Computed values

- amorphous germanium-selenium-sulfur (42 at.% Ge, 30 at.% Se and 28 at.% S): r2SCAN+rVV10 (remark: a learned potential made the glass) density ρ 3.944 g/cm^3, elastic modulus 25.822 GPa, ⟨CN⟩ 2.813, mean bond distance 2.356 Å, energy of formation -0.200 eV/atom
- CdZnO2 in Pmn2_1: DFT (r2SCAN) maximum longitudinal piezoelectric coefficient e33* 1.14 C m⁻², max. longitudinal piezo coefficient d 14.6 pC/N, highest shear-mode piezoelectric charge coefficient 24.9 pC/N, hydrostatic charge coefficient dh (absolute value) 2.3 pC/N, longitudinal g_max 116 mV m/N, max. coupling kt² 6.8 %
- Cu6TiNbS8 in P-4m2: DFT (r2SCAN) free-carrier plasma energy without interband screening 1.58 eV, lowest bulk plasmon energy 0.66 eV, transparency window width above the plasmon energy 0.45 eV, solar absorptance αs (opaque) 78 %, visible light transmittance of a 10 nm film 78 %, width of the hyperbolic frequency range 0.00 eV
- SrPdCuAl in R3m: DFT (r2SCAN) rigidity modulus 26.3 GPa, Young's modulus E 69.0 GPa, Poisson's coefficient ν 0.31, density ρ 5.40 g/cm^3, bulk modulus (K) 59.1 GPa, universal anisotropy index (5G_V/GR + KV/KR − 6) 1.2
- Ba4RhAsBrCl in P2/m, -1% uniaxial strain along [010]: DFT (r2SCAN) lowest zone-center optical phonon frequency (negative if imaginary) 27.39 cm^-1
- La6Co3Ge in P2_1/m: DFT (r2SCAN) nearest-neighbour bond length d(La–Co) 2.57 Å, nearest-neighbour bond length d(La–Ge) 3.08 Å
- La3Au2Ga4 in C2/m: DFT (r2SCAN) 5d-projected local density of states at the Fermi level per eV per lanthanum atom 0.81, 4f-projected local density of states at the Fermi level per eV per lanthanum atom 0.074, 5d-projected local density of states at the Fermi level per eV per gold atom 0.057, 4s-projected local density of states at the Fermi level per eV per gallium atom 0.026, 4p-projected local density of states at the Fermi level per eV per gallium atom 0.27
- Zr3NiCuAuAl3 in P-6: DFT (r2SCAN) main component Vzz of the EFG tensor at Zr -6.67 ×10²¹ V/m², EFG asymmetry parameter η at the Zr site 0.74, Zr quadrupolar coupling constant CQ (absolute value) 28.4 MHz, highest ν_NQR(Zr) 7.85 MHz, main component Vzz of the EFG tensor at Ni -2.54 ×10²¹ V/m², EFG asymmetry parameter η at the Ni site 0.00